Q: What does r2SCAN give for Pt8GaSi2 (space group C2/m, no. 12)?
A: The spectral extent of optical hyperbolicity is 0.00 eV and the average interband dielectric loss factor ε″ over the 800–2500 nm band is 30.

Task: estimate the r2SCAN result for LaAuGa2Al (space group Imm2, no. 44).
Answer: spectral extent of optical hyperbolicity 0.00 eV and average interband dielectric loss factor ε″ over the 800–2500 nm band 36

Task: estimate the r2SCAN result for Ta6Nb5Sb (space group Immm).
Answer: spectral extent of optical hyperbolicity 0.00 eV and average interband dielectric loss factor ε″ over the 800–2500 nm band 69

Q: What does r²SCAN+rVV10 give for Sr2NiP (space group R3m, no. 160)?
A: The spectral extent of optical hyperbolicity is 0.64 eV and the average interband dielectric loss factor ε″ over the 800–2500 nm band is 16.

Q: What does r2SCAN give for SrPtAsO6 (space group P312)?
A: The spectral extent of optical hyperbolicity is 0.00 eV and the average interband dielectric loss factor ε″ over the 800–2500 nm band is 2.4.

Q: What does r²SCAN+rVV10 give for Bi4InSe7 (space group P-3m1, no. 164)?
A: The spectral extent of optical hyperbolicity is 0.00 eV and the average interband dielectric loss factor ε″ over the 800–2500 nm band is 9.1.

Q: What does r2SCAN give for Ag2Au3Sn2 (space group C2/m, no. 12)?
A: The spectral extent of optical hyperbolicity is 0.00 eV and the average interband dielectric loss factor ε″ over the 800–2500 nm band is 50.

Q: What does r2SCAN give for ZnGa8Al2 (space group P4/mmm, no. 123)?
A: The spectral extent of optical hyperbolicity is 0.00 eV and the average interband dielectric loss factor ε″ over the 800–2500 nm band is 123.